- K2TiH6 (space group R32, #155): r²SCAN enthalpy of formation -0.14 eV/atom